Computed values

Compound	Space group	Theory	Bulk over shear modulus	Longitudinal sound speed [km/s]	Transverse sound speed [km/s]	Mean sound speed [km/s]	Debye temperature [K]	Minimum lattice thermal conductivity [W/(m K)]
Mg3Nb2O8	Cmce	DFT (r2SCAN)	1.82	6.81	3.83	4.26	555	1.5